Calculated properties

LiBF₄ [P3₁21, no. 152] / r2SCAN / bulk over shear modulus 1.72 / longitudinal sound speed 3.04 km/s / transverse sound speed 1.74 km/s / mean sound speed 1.93 km/s / Debye temperature 250 K / minimum lattice thermal conductivity 0.68 W/(m K)
CuPO₃F [P1̄, no. 2] / r2SCAN / bulk over shear modulus 1.96 / longitudinal sound speed 4.19 km/s / transverse sound speed 2.31 km/s / mean sound speed 2.57 km/s / Debye temperature 324 K / minimum lattice thermal conductivity 0.87 W/(m K)
ScMn₂ [Fd3̄m, no. 227] / r2SCAN (remark: metallic, and in good metals electrons carry most of the heat) / bulk over shear modulus 1.12 / longitudinal sound speed 5.26 km/s / transverse sound speed 3.35 km/s / mean sound speed 3.69 km/s / Debye temperature 424 K / minimum lattice thermal conductivity 0.99 W/(m K)
BaCo₄Ge₆ [I4̄2m, no. 121] / r2SCAN (remark: metallic, and in good metals electrons carry most of the heat) / bulk over shear modulus 2.25 / longitudinal sound speed 5.01 km/s / transverse sound speed 2.65 km/s / mean sound speed 2.96 km/s / Debye temperature 349 K / minimum lattice thermal conductivity 0.90 W/(m K)